tetragonal Ni2Pd (I4/mmm), copper interstitial by DFT-r2SCAN (remark: with one Ni atom pushed out of its site) -> partial atomic volume of a single added Cu atom 19.3 Å3